First-principles data

Formula, Space group, System, Theory, Remark, Result
tetragonal Ag8Sn, I4/mmm, "(001) surface, film thickness 6.1 Å", LDA, doubtful, density of states within about 0.2 eV of the Fermi energy 0.256 states/eV per atom
Ti3MoAl2C2, P3m1, -, PBEsol, -, density of states within about 0.2 eV of the Fermi energy 0.342 states/eV per atom; VRH shear modulus G 126.2 GPa; isotropic Young's modulus in the Voigt–Reuss–Hill (VRH) scheme 300.2 GPa; c11 334.7 GPa; c12 74.61 GPa; c13 83.90 GPa
orthorhombic Lu2GaSi2, Immm, -, HSEsol+SOC, -, density of states within about 0.2 eV of the Fermi energy 0.357 states/eV per atom
cubic LaCuO3, -, under 16 GPa, PBEsol+SOC, -, density of states within about 0.2 eV of the Fermi energy 0.213 states/eV per atom